First-principles data

With DFT-r2SCAN, we obtain for lanthanum copper oxyselenide [P4/nmm] a conventional cell volume (Z = 2) of 145.1 Å³.